DFT (r2SCAN) predicts that Bi2In2S5O (space group P1) has a unit cell volume of 234.1 Å³ and a number of atoms in the cell of 10.

DFT (LDA) gives KCoTe2 (space group R3m) a unit-cell volume (hexagonal axes) of 300.3 Å³ and a number of atoms in the cell of 12.

DFT (r2SCAN) gives tetragonal Ag1 B1 Se2 (space group I-42d) a unit cell volume (Z = 4) of 305.8 Å³.

DFT (r2SCAN) gives K4ZnSb2 (space group R-3m) a volume of the conventional unit cell (hexagonal axes, 21 atoms) of 899.0 Å³.